- tin monotelluride (No. 62): HSE06 with spin-orbit coupling E$_{inv}$ (HSE06, negative for inverted bands) 0.80 eV, SOC-included electronic gap at the HSE06 level 0.00 eV, HSE06 topologically non-trivial gap 0.00 eV
- TlScO2 (Pmmn): HSE06 with spin-orbit coupling E$_{inv}$ (HSE06, negative for inverted bands) 2.98 eV, HSE06 topologically non-trivial gap 0.00 eV